DFT (r2SCAN) run on Sc2Ir3Al (space group P63/mmc, hexagonal) finished: energy above hull (E_hull) = 84 meV per atom, crystal binding energy relative to isolated atoms = 6.52 eV atom⁻¹, DOS at E_F = 0.39 per eV per atom, bare Sommerfeld coefficient = 5.52 mJ/(mol K²), ρ_calc = 11.8 g/cm³, formation energy with SOC = -1.015 eV atom⁻¹